Calculated properties

* trigonal ZrY4Si3 [P-31m]: GGA-PBEsol cell volume 362.6 Å³, number of formula units Z 2, volume per atom 22.66 Å³
* tetragonal RhSc2O2 [I4/mmm]: GGA-PBEsol cell volume (10 atoms) 139.5 Å³
* MnCoSn2 [P2/m]: MACE-MPA-0 (machine-learned potential) cell volume 217.0 Å³, number of atoms in the cell 12
* orthorhombic VTaO5 [Cmcm]: PET-OMat-S (machine-learned potential) cell volume (28 atoms) 468.3 Å³
* CuIn2 [Fm-3m]: MS-PBEl cell volume (Z = 4) 250.0 Å³
* tetragonal LuSi2 [I41/amd]: GGA-PBEsol cell volume 214.5 Å³, number of formula units Z 4, volume per atom 17.87 Å³
* hexagonal ScYO3 [P63/mmc]: MACE-MPA-0 (machine-learned potential) cell volume (10 atoms) 138.6 Å³
* monoclinic Ge2Si3 [C2/c]: HSE cell volume 420.9 Å³, number of formula units Z 4, volume per atom 21.05 Å³
* C14 Laves phase Fe2Nb: vdW-DF2 cell volume 166.8 Å³, number of formula units Z 4, volume per atom 13.90 Å³
* monoclinic V2CAsP [P2/m]: DFT-LDA cell volume (10 atoms) 118.2 Å³, volume per atom 11.82 Å³
* tetragonal PaCsTe3 [I4/mcm]: r2SCAN+rVV10 cell volume (20 atoms) 825.6 Å³, volume per atom 41.28 Å³
* Ca2P2Se6 [R-3]: r2SCAN+rVV10 cell volume (hexagonal axes) 803.7 Å³, number of atoms in the cell 30, volume per atom 26.79 Å³
* trigonal Tl2S [P-3m1]: HSE06+D3 cell volume 86.91 Å³, number of atoms in the cell 3
* hexagonal GaPtMg [P63/mmc]: revTPSS cell volume (6 atoms) 95.69 Å³
* NaMgBeF5 [C2/c]: r²SCAN cell volume 356.5 Å³, number of formula units Z 4, volume per atom 11.14 Å³
* Ti2SiGe [Pmmm]: r²SCAN cell volume 60.83 Å³, number of formula units Z 1